We ran DFT-HSE06 on β-gallium(III) selenide (Cc) and found that its unit-cell volume is 509.0 Å³ and its number of formula units Z is 4.
When NaAg3SnSe4 (P-43m) is calculated with PET-OMAD-S (machine-learned potential), the volume of the conventional unit cell (9 atoms) is 258.7 Å³ and the volume per atom is 28.75 Å³.
We ran DFT-r2SCAN on HfO3 (R-3m) and found that its unit cell volume (hexagonal axes) is 202.3 Å³, its number of atoms in the cell is 12 and its volume per atom is 16.86 Å³.
We ran PET-OMat-S (machine-learned potential) on C14 TaCo2 (P63/mmc) and found that its cell volume V is 151.7 Å³ and its number of formula units Z is 4.
We ran Tersoff (force field) on hexagonal diamond silicon (P63/mmc) and found that its unit cell volume is 80.14 Å³, its number of atoms in the cell is 4 and its volume per atom is 20.04 Å³.
We ran r2SCAN+U on CuCrTeO6 (Pnn2) and found that its volume of the unit cell is 185.4 Å³, its number of atoms in the cell is 18 and its volume per atom is 10.30 Å³.
We ran DFT-PBEsol on BaMgIn3 (I-4m2) and found that its unit cell volume is 283.3 Å³, its number of atoms in the cell is 10 and its volume per atom is 28.33 Å³.
When Hg2MnF6 (P42/mnm) is calculated with r2SCAN+U, the volume of the conventional unit cell (18 atoms) is 277.2 Å³.
When Mg2TiO3(TeO3) (P-3) is calculated with r2SCAN+rVV10, the unit cell volume is 248.4 Å³ and the number of atoms in the cell is 20.
When beta′-CuZn is calculated with r2SCANh, the cell volume (2 atoms) is 24.96 Å³.
When Co5Pd2Ni (R3m) is calculated with PET-OMat-S (machine-learned potential), the unit-cell volume (hexagonal axes) is 291.7 Å³ and the number of formula units Z is 3.
We ran DFT-r2SCAN on Sc4InAlN6 (Amm2) and found that its cell volume is 267.9 Å³ and its number of atoms in the cell is 24.